Crystal  Symmetry  Method  VBM quasiparticle weight Z  Renormalisation factor Z at the conduction-band minimum
triclinic CuSnF6  #2  GW (G0W0 from r²SCAN)  0.70  0.69
hexagonal Y3CuSiS7  #173  GW (G0W0 from r²SCAN)  0.75  0.80